Computed values

When cadmium at the indium position (site 1 of 2) in trigonal Ga2 In2 Se1 Te3 in No. 156 (1 of 8 replaced) is calculated with rev-vdW-DF2 (remark: doubtful: the moment doesn't fit the electron count, so bands are partly filled on this k-mesh), the calculated HOMO-LUMO energy gap ΔEHL is 0.000 eV.

When Cd substituting for Si in β-Y2Si2O7 in C2/m (1 in 6) is calculated with GW (G0W0 from HSE06), the calculated HOMO-LUMO energy gap ΔEHL is 3.242 eV.

We ran HSE06+D3(BJ) on zinc at the molybdenum position in molybdenite (molybdenum disulfide) in No. 194 (1 of 18 replaced) and found that its calculated HOMO-LUMO energy gap ΔEHL is 0.000 eV, its net spin magnetization integrated over the cell is 2 μB and its maximum atom-resolved spin moment is 0.237 μB.

We ran PBEsol on a neutral Sc vacancy (site 2 of 2) in ScAuOSe in P21 (32-atom cell) and found that its calculated HOMO-LUMO energy gap ΔEHL is 0.000 eV.

We ran vdW-DF-cx on Pb7SnSe3Te5 in P1 and found that its calculated HOMO-LUMO energy gap ΔEHL is 0.188 eV.

We ran DD-PBE0 on dysprosium at the lutetium position in cubic Lu2Sn2O7 (lutetium stannate) in No. 227 (1 of 8 replaced) and found that its calculated HOMO-LUMO energy gap ΔEHL is 5.048 eV, its net spin magnetization integrated over the cell is 5 μB and its maximum atom-resolved spin moment is 4.929 μB.

When bismuth at the tin position (site 1 of 2) in monoclinic Mg1 Pb1 Sn2 Te4 in No. 10 (1 of 8 replaced) is calculated with r2SCAN+rVV10, the calculated HOMO-LUMO energy gap ΔEHL is 0.000 eV.

We ran HSE06 on sulfur at the oxygen position (2-fold site) in trigonal Ba5 Cr5 O14 in No. 164 (1 of 14 replaced) (remark: not the ground state) and found that its calculated HOMO-LUMO energy gap ΔEHL is 1.518 eV, its net spin magnetization integrated over the cell is 12 μB and its maximum atom-resolved spin moment is 2.567 μB.

We ran r2SCAN on a neutral Sb vacancy (site 1 of 6) in In5Ga2AsSb6 in P1 (28-atom cell) and found that its calculated HOMO-LUMO energy gap ΔEHL is 0.000 eV.

When carbon at the nitrogen position (next to 3 Zr) in rhombohedral N8 Si3 Zr3 in No. 146 (1 of 16 replaced) is calculated with B3LYP, the calculated HOMO-LUMO energy gap ΔEHL is 1.798 eV, the net spin magnetization integrated over the cell is 1 μB and the maximum atom-resolved spin moment is 0.279 μB.

We ran r2SCAN on Si substituting for P in In4N2PAs in P-42m (1 in 4) and found that its calculated HOMO-LUMO energy gap ΔEHL is 0.000 eV.

When neutral antisite cobalt on the indium sublattice in hexagonal Co1 In3 Y8 in No. 186 (24-site supercell) is calculated with HSE06, the calculated HOMO-LUMO energy gap ΔEHL is 0.000 eV.